First-principles data

Compound & Space group & Method & Remark & Lattice thermal conductivity parallel to c (300 K) [W m⁻¹ K⁻¹] \\
\hline
CuGa2AsTe2 & I-4m2 & DFT-PBEsol & doubtful & 10.55 \\